Simulation summary

Q: What does r²SCAN+rVV10 give for Ba3As2S8 (space group P-3m1)?
A: The magnetic moment per formula unit is 0.00 μB.